Computed values

| compound | symmetry | theory | result |
|---|---|---|---|
| RuAuAl₂ | P4/mmm | DFT (r2SCAN) | imaginary part of the interband dielectric function at 3 eV 8.8; imaginary part of the interband dielectric function at 5 eV 9.0 |
| Cu₃Ni₄ZrO₁₂ | Im-3 | r²SCAN+U | imaginary part of the interband dielectric function at 3 eV 4.7; imaginary part of the interband dielectric function at 5 eV 4.0 |
| SrMg₅Al₂ | Immm | DFT (r2SCAN) | imaginary part of the interband dielectric function at 0.5 eV 34; imaginary part of the interband dielectric function at 0.75 eV 23; imaginary part of the interband dielectric function at 1 eV 18; imaginary part of the interband dielectric function at 1.25 eV 27; imaginary part of the interband dielectric function at 1.5 eV 45; imaginary part of the interband dielectric function at 2 eV 30 |
| EuCuSb | P6₃/mmc | DFT (r2SCAN) | imaginary part of the interband dielectric function at 0.5 eV 18; imaginary part of the interband dielectric function at 0.75 eV 9.5; imaginary part of the interband dielectric function at 1 eV 5.7; imaginary part of the interband dielectric function at 1.25 eV 2.5; imaginary part of the interband dielectric function at 1.5 eV 2.5; imaginary part of the interband dielectric function at 2 eV 16 |
| Ba₃Zn₉Ga₂ | Immm | DFT (r2SCAN) | imaginary part of the interband dielectric function at 3 eV 15; imaginary part of the interband dielectric function at 5 eV 3.2 |
| Ti2Zn5Si | Pbam | DFT (r2SCAN) | imaginary part of the interband dielectric function at 3 eV 11; imaginary part of the interband dielectric function at 5 eV 18 |
| ZnGa₇Al₄ | P-1 | DFT (r2SCAN) | imaginary part of the interband dielectric function at 0.5 eV 227; imaginary part of the interband dielectric function at 0.75 eV 111; imaginary part of the interband dielectric function at 1 eV 73; imaginary part of the interband dielectric function at 1.25 eV 54; imaginary part of the interband dielectric function at 1.5 eV 41; imaginary part of the interband dielectric function at 2 eV 16 |
| La₂MgAg₃Al₄ | P-4m2 | DFT (r2SCAN) | imaginary part of the interband dielectric function at 0.5 eV 60; imaginary part of the interband dielectric function at 0.75 eV 36; imaginary part of the interband dielectric function at 1 eV 25; imaginary part of the interband dielectric function at 1.25 eV 19; imaginary part of the interband dielectric function at 1.5 eV 14; imaginary part of the interband dielectric function at 2 eV 17 |
| Y6AuTe3Se2 | C2/m | r²SCAN+rVV10 | imaginary part of the interband dielectric function at 0.5 eV 30; imaginary part of the interband dielectric function at 0.75 eV 28; imaginary part of the interband dielectric function at 1 eV 23; imaginary part of the interband dielectric function at 1.25 eV 17; imaginary part of the interband dielectric function at 1.5 eV 12; imaginary part of the interband dielectric function at 2 eV 7.8 |
| ScMn2BC | Cmcm | DFT (r2SCAN) | imaginary part of the interband dielectric function at 3 eV 16; imaginary part of the interband dielectric function at 5 eV 9.9 |
| Ca₂Pt₄AlSi₃ | P-4m2 | DFT (r2SCAN) | imaginary part of the interband dielectric function at 0.5 eV 81; imaginary part of the interband dielectric function at 0.75 eV 66; imaginary part of the interband dielectric function at 1 eV 44; imaginary part of the interband dielectric function at 1.25 eV 26; imaginary part of the interband dielectric function at 1.5 eV 18; imaginary part of the interband dielectric function at 2 eV 11 |
| LaIr₂P | P6₂22 | DFT (r2SCAN) | imaginary part of the interband dielectric function at 3 eV 17; imaginary part of the interband dielectric function at 5 eV 9.3 |
| Sc4GeSe3 | I4/mmm | DFT (r2SCAN) | imaginary part of the interband dielectric function at 3 eV 8.7; imaginary part of the interband dielectric function at 5 eV 7.2 |
| Ba₂Ni₄Ga₃Si | P-4m2 | DFT (r2SCAN) | imaginary part of the interband dielectric function at 3 eV 7.1; imaginary part of the interband dielectric function at 5 eV 5.0 |
| CoNiSi₄ | P4/mmm | DFT (r2SCAN) | imaginary part of the interband dielectric function at 3 eV 17; imaginary part of the interband dielectric function at 5 eV 11 |
| LuTiGe | P4/nmm | DFT (r2SCAN) | imaginary part of the interband dielectric function at 0.5 eV 23; imaginary part of the interband dielectric function at 0.75 eV 20; imaginary part of the interband dielectric function at 1 eV 19; imaginary part of the interband dielectric function at 1.25 eV 20; imaginary part of the interband dielectric function at 1.5 eV 21; imaginary part of the interband dielectric function at 2 eV 16 |
| RuIr₆Ga | P4/mmm | DFT (r2SCAN) | imaginary part of the interband dielectric function at 0.5 eV 105; imaginary part of the interband dielectric function at 0.75 eV 70; imaginary part of the interband dielectric function at 1 eV 69; imaginary part of the interband dielectric function at 1.25 eV 72; imaginary part of the interband dielectric function at 1.5 eV 73; imaginary part of the interband dielectric function at 2 eV 47 |
| NaCl-type holmium arsenide | - | DFT (r2SCAN) | imaginary part of the interband dielectric function at 0.5 eV 1.7; imaginary part of the interband dielectric function at 0.75 eV 0.60; imaginary part of the interband dielectric function at 1 eV 6.5; imaginary part of the interband dielectric function at 1.25 eV 11; imaginary part of the interband dielectric function at 1.5 eV 13; imaginary part of the interband dielectric function at 2 eV 10 |
| MgCu₃ | Pm-3m | DFT (r2SCAN) | imaginary part of the interband dielectric function at 0.5 eV 22; imaginary part of the interband dielectric function at 0.75 eV 6.3; imaginary part of the interband dielectric function at 1 eV 3.2; imaginary part of the interband dielectric function at 1.25 eV 2.1; imaginary part of the interband dielectric function at 1.5 eV 1.7; imaginary part of the interband dielectric function at 2 eV 2.5 |
| MnIr3 | I4/mmm | DFT (r2SCAN) | imaginary part of the interband dielectric function at 0.5 eV 131; imaginary part of the interband dielectric function at 0.75 eV 74; imaginary part of the interband dielectric function at 1 eV 60; imaginary part of the interband dielectric function at 1.25 eV 54; imaginary part of the interband dielectric function at 1.5 eV 41; imaginary part of the interband dielectric function at 2 eV 42 |
| Na₃AgGe | Cmcm | DFT (r2SCAN) | imaginary part of the interband dielectric function at 0.5 eV 1.1; imaginary part of the interband dielectric function at 0.75 eV 1.4; imaginary part of the interband dielectric function at 1 eV 5.6; imaginary part of the interband dielectric function at 1.25 eV 20; imaginary part of the interband dielectric function at 1.5 eV 28; imaginary part of the interband dielectric function at 2 eV 20 |
| Nb₁₂AlSn₃ | Pmmm | DFT (r2SCAN) | imaginary part of the interband dielectric function at 3 eV 21; imaginary part of the interband dielectric function at 5 eV 9.9 |
| HfTi₂InC | P4/mmm | DFT (r2SCAN) | imaginary part of the interband dielectric function at 3 eV 19; imaginary part of the interband dielectric function at 5 eV 8.4 |
| BaRh₄Sn₆ | I-42m | DFT (r2SCAN) | imaginary part of the interband dielectric function at 0.5 eV 21; imaginary part of the interband dielectric function at 0.75 eV 14; imaginary part of the interband dielectric function at 1 eV 13; imaginary part of the interband dielectric function at 1.25 eV 12; imaginary part of the interband dielectric function at 1.5 eV 18; imaginary part of the interband dielectric function at 2 eV 24 |